Computed values

Within EAM (force field), ruthenium metal in Fm-3m, no. 225 is found to have a cell volume of 57.25 Å³, a number of atoms in the cell of 4 and a volume per atom of 14.31 Å³.

Within PET-OMat-S (machine-learned potential), Pd<sub>2</sub>Sn<sub>3</sub> in P6<sub>3</sub>/mmc, no. 194 is found to have a cell volume of 222.0 Å³, a number of atoms in the cell of 10 and a volume per atom of 22.20 Å³.

Within DFT (LDA), AgInGa<sub>4</sub>S<sub>4</sub>Se<sub>4</sub> in P-42m, no. 111 is found to have a cell volume (14 atoms) of 315.8 Å³ and a volume per atom of 22.56 Å³.

TaV<sub>2</sub>CAs in Cmcm, no. 63 was studied in DFT-r2SCAN, where its cell volume equals 256.2 Å³ and its number of atoms in the cell equals 20.

Within PBE0, Ba<sub>2</sub>ZrReO<sub>6</sub> in Fm-3m, no. 225 is found to have a cell volume (Z = 4) of 556.8 Å³ and a volume per atom of 13.92 Å³.

Within PET-OMAD-S (machine-learned potential), tungsten trisulphide in P-42<sub>1</sub>m, no. 113 is found to have a cell volume (Z = 4) of 399.5 Å³.

calcium magnesium nitride in P-3m1, no. 164 was studied in WC, where its cell volume equals 66.04 Å³, its number of formula units Z equals 1 and its volume per atom equals 13.21 Å³.

BiSbSe<sub>2</sub> in P3m1, no. 156 was studied in DFT (LDA), where its cell volume (12 atoms) equals 327.5 Å³ and its volume per atom equals 27.29 Å³.

Within DFT-PBE, LiGaF4 in P-43m is found to have a cell volume of 78.85 Å³, a number of formula units Z of 1 and a volume per atom of 13.14 Å³.

rock-salt tantalum monocarbide was studied in HSEsol, where its cell volume equals 86.74 Å³, its number of formula units Z equals 4 and its volume per atom equals 10.84 Å³.

CuAg<sub>2</sub>In in I4/mmm, no. 139 was studied in DFT-HSE06, where its cell volume (Z = 2) equals 138.2 Å³.

Within DFT-PBEsol, Li<sub>3</sub>NiN in Pm-3m, no. 221 is found to have a cell volume (5 atoms) of 54.35 Å³.

YPbS<sub>2</sub> in P4/mmm, no. 123 was studied in DFT-PBEsol, where its cell volume equals 92.36 Å³, its number of atoms in the cell equals 4 and its volume per atom equals 23.09 Å³.

K<sub>2</sub>GaO<sub>2</sub>F in P-3m1, no. 164 was studied in PET-OMat-S (machine-learned potential), where its cell volume (6 atoms) equals 85.14 Å³.

Within PET-OMat-S (machine-learned potential), Ti<sub>3</sub>MnCo<sub>4</sub> in Im-3m, no. 229 is found to have a cell volume (Z = 2) of 206.3 Å³.

Within DFT-r2SCAN, NaLiRh<sub>5</sub>Au<sub>5</sub>In<sub>20</sub> in Cm, no. 8 is found to have a cell volume of 1367 Å³, a number of atoms in the cell of 64 and a volume per atom of 21.36 Å³.